Simulation summary

When orthorhombic Sc6IrCu5 (Cmmm) is calculated with r2SCAN meta-GGA, the ε2 at 0.5 eV excluding the intraband (Drude) term is 80, the ε2 at 0.75 eV excluding the intraband (Drude) term is 29, the ε2 at 1 eV excluding the intraband (Drude) term is 14, the ε2 at 1.25 eV excluding the intraband (Drude) term is 8.1, the ε2 at 1.5 eV excluding the intraband (Drude) term is 8.8 and the ε2 at 2 eV excluding the intraband (Drude) term is 8.7.